Calculated properties

Calculations on Au2CdGeTe4 (I-4) with r²SCAN+rVV10 yield a formation energy per atom of -0.10 eV/atom.